Compound; Space group; Case; Method; Remark; Result; measured
BaY2Se4; Cmcm; -; r2SCAN+rVV10; -; "formation energy relative to the convex hull 27 meV atom⁻¹; cohesive energy (E_coh) 5.40 eV atom⁻¹; volumetric mass density 5.20 g/cm3"; BaY2Se4 (CaFe2O4 type, Pnma): density = 5.17 g/cm³ (X-ray)
HfTi2Pt4Sb4; I-42m; -; r2SCAN; -; "frequency of the strongest IR mode 200 cm-1; I_IR of the strongest band 555 km/mol; total IR intensity 1754 km/mol; highest polar longitudinal optical phonon frequency 264 cm-1"; -
Cs2YbCl4; I4/mmm; holes in the valence band; r2SCAN with spin–orbit coupling; "The undoped crystal's own electrons and holes change the coefficient by 10 μV/K or more up to 10¹⁹ per cm³ at 300 K, up to 10²¹ at 600 K and up to 10²¹ at 900 K, and the second set's often at heavier doping and lower temperature too. Those values, of which some even have their sign reversed, hang on the gap, and on giving electrons and holes the same relaxation time. r2SCAN usually makes a gap too narrow; The holes are so heavy that they may hop rather than move in bands, which the calculation assumes"; "peak thermoelectric power factor per relaxation time at 300 K 3.2 ×10¹⁰ W/(m K² s); peak thermoelectric power factor per relaxation time at 600 K 1.3 ×10¹⁰ W/(m K² s)"; -
Y6Mg23Au; Fm-3m; -; r2SCAN; -; "L* value 86; CIE 1976 a* coordinate 0.00; CIE 1976 b* coordinate 0.00; colour coordinate C* (CIELAB) 1"; -
Y3GaO6; Cmc21; (001)-plane biaxial strain: +2%; r2SCAN; -; "strain energy per atom 8.439 meV atom⁻¹; average in-plane normal stress (+ tensile, − compressive) 5.172 GPa"; -
Ca2Rh3Ni; R-3m; -; vdW-DF-cx; -; electronic DOS in a window of about ±0.2 eV centered on the Fermi energy 0.912 states/eV per atom; -
Sc2AgAl; P4/mmm; -; PBEsol; -; "single-crystal elastic constant C13 80.33 GPa; single-crystal elastic constant C33 107.0 GPa; single-crystal elastic constant C44 69.26 GPa; polarization-averaged intraband plasma energy 3.717 eV; basal-plane Drude plasma energy ħω_p 3.599 eV; ω_p ∥ c 3.944 eV"; -
RbAgRuCl6; C2; Mössbauer signal from 99Ru nuclei; r2SCAN+rVV10; -; "ruthenium isomer shift referenced to metallic ruthenium -0.41 mm/s; quadrupole coupling eQV_zz at the Ru site 1.31 mm/s; V_zz at the Ru nucleus 16.9 ×10²¹ V/m²; EFG asymmetry (Ru) 0.86"; -
cubic Ge (100) covered by cubic PbTe (100); -; -; r2SCAN+rVV10; -; "W_sep 0.859 J m⁻²; shortest interfacial contact distance 2.67 Å"; -
zinc aluminum selenide; I-4; -; r2SCAN; signs depend on the cell's orientation; "frequency-doubling coefficient d14 14.6 pm/V; frequency-doubling coefficient d31 -1.52 pm/V"; -
BaPt2SnSb; P4/nmm; -; r2SCAN; -; electronic density of states at the Fermi level N(E_F) 0.46 per eV per atom; -
Hf2O(AsO4)2; Cmce; -; r2SCAN; -; "volumetric mass density 5.88 g/cm3; formation energy ΔE_cp relative to the most competing phases 15 meV atom⁻¹; cohesive energy (E_coh) 5.86 eV atom⁻¹"; -
benitoite (BaTiSi3O9); -; -; r2SCAN; -; "root-mean-square displacement of Ba along one axis at 298 K 0.108 Å; root-mean-square displacement of Ti along one axis at 298 K 0.067 Å; root-mean-square displacement of Si along one axis at 298 K 0.065 Å; root-mean-square displacement of O along one axis at 298 K 0.093 Å"; -
NaMnScF6; P42nm; -; r2SCAN+U; -; asymptotic Curie temperature -0.16 K; -
2D heterostructure PtSeTe/PtSe2; -; -; r2SCAN+rVV10; -; "binding energy E_b 15.11 meV/Å²; d_int 3.58 Å; interlayer dipole step -0.198 eV"; -
CsBaUCl6; P-31c; -; r2SCAN+U; -; "formation energy relative to the convex hull 63 meV atom⁻¹; volumetric mass density 3.21 g/cm3"; -